Computed values

With PBEsol, we obtain for ZrIrGe (Pnma) a cell volume (Z = 4) of 197.7 Å³.
With PBEsol, we obtain for TiMoPd (P4/nmm) a conventional cell volume (6 atoms) of 90.68 Å³.
With PET-OMat-S (machine-learned potential), we obtain for CdHgZn8Se6Te4 (C2) a volume of the unit cell of 1089 Å³ and a number of atoms in the cell of 40.
With r²SCAN+rVV10, we obtain for BaAg2BiAs (P4/nmm) a unit cell volume (Z = 2) of 257.8 Å³.
With PBE, we obtain for Pb6O (P-31c) a unit cell volume of 405.2 Å³ and a number of atoms in the cell of 14.
With HSE06, we obtain for LaY3O6 (Ia-3) a conventional cell volume (80 atoms) of 1252 Å³.
Calculations on MgRhGa4 (Pmma) with r²SCAN yield a unit-cell volume of 202.7 Å³ and a number of atoms in the cell of 12.
With HSE06, we obtain for PtZn2Ga (P6_3/mmc) a unit cell volume of 126.9 Å³ and a number of formula units Z of 2.